First-principles data

formula, space group, system, method, ⟨dNN⟩ [Å], average of the 6 shortest interatomic distances from the Pb site [Å]
O4PbSr3, "Pm-3m, #221", in the Sr3CaO4 lattice, DFT (PBEsol), 2.529, 2.529